DFT results

Crystal, Symmetry, Method, Result
TaZnAl, Imma, r²SCAN, unit-cell volume 179.2 Å³; number of formula units Z 4
FeCoSi4, I422, HSE, unit-cell volume (Z = 2) 140.9 Å³; volume per atom 11.74 Å³
ScInSe2Te, R3m, PBE+D3(BJ), "unit-cell volume (hexagonal axes, 15 atoms) 393.8 Å³"
MnSiP2, I-42d, r2SCAN+rVV10, unit-cell volume 310.2 Å³; number of atoms in the cell 16; volume per atom 19.39 Å³
RbBa4Nb13O22, P4/nmm, r²SCAN, unit-cell volume (80 atoms) 1100 Å³
Tl3VS4 (thallium vanadium sulfide), I-43m, vdW-DF2, unit-cell volume 488.7 Å³; number of formula units Z 2
HfNi4Au, F-43m, r2SCAN+rVV10, unit-cell volume (24 atoms) 304.4 Å³
Co3Ag, Pmmm, EAM (force field), unit-cell volume 51.42 Å³; number of atoms in the cell 4
Rb4HgP2, R-3m, GGA-PBEsol, "unit-cell volume (hexagonal axes, 21 atoms) 815.0 Å³; volume per atom 38.81 Å³"
W3Mo2N6, P63/mcm, r²SCAN, unit-cell volume (Z = 2) 231.9 Å³
MgZrO3 (magnesium zirconate), R3c, r²SCAN, "unit-cell volume (hexagonal axes, Z = 6) 344.7 Å³"
CsCl-type CaPd, Pm-3m, GGA-PBEsol, unit-cell volume 41.77 Å³; number of atoms in the cell 2
RbBaBiF6, P-6, r2SCAN+U, unit-cell volume (Z = 1) 147.5 Å³
Ag2PbZrS2Se2, C2, GGA-PBEsol, unit-cell volume (Z = 2) 387.2 Å³
hexagonal lanthanum(III) oxide, -, HSE, unit-cell volume (5 atoms) 81.66 Å³; volume per atom 16.33 Å³
GeSiC2, P-6m2, rev-vdW-DF2, unit-cell volume 60.24 Å³; number of formula units Z 1
TiNbPt2, P4/mmm, r²SCAN, unit-cell volume (4 atoms) 62.80 Å³
CsTaAs2O8, C2/m, GGA-PBEsol, unit-cell volume (24 atoms) 432.0 Å³; volume per atom 18.00 Å³
Ba2Rh4Ga2AsP, Amm2, r2SCAN-L, unit-cell volume 423.1 Å³; number of formula units Z 2
LiCaCl3, R3c, SevenNet-0 (machine-learned potential), unit-cell volume (hexagonal axes) 723.9 Å³; number of formula units Z 6
AgInSn2, P-6m2, LDA, unit-cell volume (8 atoms) 197.6 Å³
Cs4Ge5Si4, I4mm, r²SCAN, unit-cell volume 947.7 Å³; number of formula units Z 2
Ca3InO, Pm-3m, r²SCAN, unit-cell volume 114.8 Å³; number of atoms in the cell 5
Ge2SnS3, P-3m1, r2SCANh, unit-cell volume 126.1 Å³; number of atoms in the cell 6